Computed values

## Cu₉Ni₃La (C2/m)
DFT-r2SCAN results
plasma frequency: 3.66 eV
rms Fermi velocity: 3.78 ×10⁵ m/s
resistivity times mean free path: 14.9 ×10⁻¹⁶ Ω m²
lowest plasma frequency: 3.55 eV
highest plasma frequency: 3.84 eV
resistivity times mean free path along best axis: 13.8 ×10⁻¹⁶ Ω m²